{"compound": "Sr2VN3", "space_group": "Cmce", "method": "hybrid DFT (HSE06)", "calculated band-gap energy [eV]": 2.48}
{"compound": "Pd2Ag4Au5", "space_group": "C2/m", "method": "DFT (r2SCAN)", "calculated band-gap energy [eV]": 0.00}
{"compound": "ScHS", "space_group": "P-6m2", "method": "hybrid DFT (HSE06)", "calculated band-gap energy [eV]": 1.71}
{"compound": "Sr5Ti2N6", "space_group": "C2/c", "method": "hybrid DFT (HSE06)", "calculated band-gap energy [eV]": 2.59}
{"compound": "Ag3Pd3Se8", "space_group": "R-3m", "method": "DFT (r2SCAN)", "calculated band-gap energy [eV]": 0.00}
{"compound": "Eu2NiCuAl4", "space_group": "Pm", "method": "hybrid DFT (HSE06)", "calculated band-gap energy [eV]": 0.00}
{"compound": "In9Sn4S17", "space_group": "Pbam", "method": "hybrid DFT (HSE06)", "calculated band-gap energy [eV]": 0.00}
{"compound": "C11H15N5O2", "space_group": "P-1", "method": "hybrid DFT (HSE06)", "calculated band-gap energy [eV]": 4.39}